Simulation summary

At the MS-PBEl level, LaFeSi3 (I4mm) shows a unit-cell volume (Z = 2) of 168.1 Å³.

At the DFT (LDA) level, Sn2GeSi (P-4m2) shows a unit-cell volume of 106.1 Å³ and a number of formula units Z of 1.

At the DFT (r2SCAN) level, Mn3Fe3Co2Pt2 (P4mm) (remark: doubtful) shows a unit-cell volume (10 atoms) of 130.8 Å³.

At the PET-OMat-S (machine-learned potential) level, ordered Si0.5Sn0.25Ge0.25 (P31m) shows a unit-cell volume (12 atoms) of 297.0 Å³ and a volume per atom of 24.75 Å³.

At the r2SCAN+D3(BJ)-ATM+SOC level, W2GeSi3 (P4/nmm) shows a unit-cell volume of 164.3 Å³ and a number of formula units Z of 2.

At the hybrid DFT (HSE06) level, Ca2WO5 (P21/c) shows a unit-cell volume (Z = 4) of 399.4 Å³.

At the PET-MAD-S 1.6 (machine-learned potential) level, GeSi2N4 (I-42d) shows a unit-cell volume (Z = 4) of 281.7 Å³.

According to HISS, W5Mo (Cmmm) has a unit-cell volume of 187.8 Å³, a number of formula units Z of 2 and a volume per atom of 15.65 Å³.